Calculations on RhCoZrHf (F4̄3m, cubic) with r²SCAN yield a magnetisation of 0.29 T and a spin polarisation at Fermi level of 24 %.
Calculations on InPtLi₂ (F4̄3m, cubic) with GGA-PBEsol yield a density of 8.63 g/cm³, an energy above competing phases of -43 meV/atom and a states at Fermi level of 0.35 per eV per atom.
With GGA-PBEsol, we obtain for MoYN₃(100) surface (Ama2, orthorhombic) (5.6 Å film) a surface energy of 1.42 J/m².
Calculations on InYbTlTe₃ (Cmcm, orthorhombic) with r2SCAN+rVV10 yield an electrons per atom (filled shells, In 5s) of 1.1, a band centre from the Fermi level (filled shells, In 5s) of -7.24 eV, an electrons per atom (filled shells, In 5p) of 1.8, an electrons per atom (filled shells, Te 5s) of 1.7, a band centre from the Fermi level (filled shells, Te 5s) of -11.78 eV and an electrons per atom (filled shells, Te 5p) of 4.4.
With r²SCAN, we obtain for ZrNiPd2 (P4/mmm) an absorption of a small sphere in water (400 to 700 nm) of 7.5 μm²/μm³ and an absorption of a small sphere in water (700 to 1350 nm) of 1.4 μm²/μm³.
With r²SCAN, we obtain for HfTa3N6 (P21/m) a density of 12.29 g/cm³, a cohesive energy of 7.27 eV/atom and a states at Fermi level of 0.20 per eV per atom.
Calculations on W₂FeLiO₈ (C2/c, monoclinic) with r2SCAN+U yield an elastic constant (C44) of 73.9 GPa, an elastic constant (C55) of 71.9 GPa, an elastic constant (C66) of 42.0 GPa, an elastic constant (C15) of 8.5 GPa, an elastic constant (C25) of 3.7 GPa and an elastic constant (C35) of 13.3 GPa.
With r²SCAN, we obtain for a Pt_Pd center (site 3 of 3) in Pd₃HfTe₇Se (P3m1, trigonal) (1 in 9) (remark: doubtful: it includes the strain energy of another functional's geometry) a substitution energy of -0.32 eV.
With r2SCAN+SOC, we obtain for ThCs₂Br₆ (Fm3̄m, cubic) a valence spin splitting of 0.00 meV, a valence spin splitting coefficient α of 0.00 eV Å, a conduction spin splitting of 0.00 meV and a conduction spin splitting coefficient α of 0.00 eV Å.
Calculations on ZnRhCaGe₂ (I4̄m2, tetragonal) with r²SCAN yield an electrons per atom (filled shells, Ge 4p) of 3.4 and a band centre from the Fermi level (filled shells, Ge 4p) of -3.29 eV.
Calculations on ordered HgAs₀.₅P₁.₅ (P2₁, monoclinic) (temperature: 600, bands: hse06, carriers: holes, doping: 19) with AMSET without the carriers' screening of phonons (r2SCAN's bands fitted to HSE06's, with spin-orbit coupling) yield a Seebeck coefficient with 10¹⁹ holes per cm³ at 600 K by AMSET of 415 μV/K, a peak power factor with holes at 600 K by AMSET of 23.6 μW/(cm K²), a peak power factor with holes at 600 K by AMSET along the best axis of 29.6 μW/(cm K²), a ratio of the best axis's peak power factor with holes at 600 K by AMSET to the worst axis's at that doping of 1.7 and a peak figure of merit with holes at 600 K for an assumed lattice of 0.88.
With r²SCAN, we obtain for InAgSr (Pnma, orthorhombic) a unscreened plasma energy of free electrons of 3.12 eV, a least unscreened plasma energy over polarisations of 2.69 eV, a lowest plasmon of 10.56 eV, a plasmonic quality −ε1/ε2 at 633 nm of 0.24, a sunlight absorbed by an opaque piece of 38 % and a daylight through a 10 nm film of 23 %.
Calculations on Ni₂AlCu₃O₆ (C2/m, monoclinic) with HSE03 yield a magnetic moment of 0.17 μB per atom.
With r2SCAN+rVV10, we obtain for a-Ti₀.₅Nb₀.₃₂La₀.₁₈O₂.₀₇ (remark: a learned potential made the glass) a Cahill-Pohl minimum thermal conductivity at 300 K of 0.96 W/(m K), a Cahill-Pohl minimum thermal conductivity at high temperature of 1.1 W/(m K), a longitudinal speed of sound of 5.31 km/s and a transverse speed of sound of 2.72 km/s.
With r²SCAN, we obtain for Ga₃CuLa₂ (Pmm2, orthorhombic) a mean Bader charge (La) of 1.49 e, a mean Bader charge (Cu) of -0.67 e and a mean Bader charge (Ga) of -0.77 e.
Calculations on RhPS (P2₁3, cubic) with r²SCAN yield a strongest Raman line of 437 cm-1, a strongest Raman line percent of area of 52, a strongest Raman line efficiency of 6700 ×10⁻⁹ per cm per sr, a total Raman efficiency of 13000 ×10⁻⁹ per cm per sr and a mean electronic permittivity of 15.65.